Computed values

## tetragonal Cd₂GeTe₄ (space group I4̄)
HSE06+D3 results
computed band gap Eg: 1.34 eV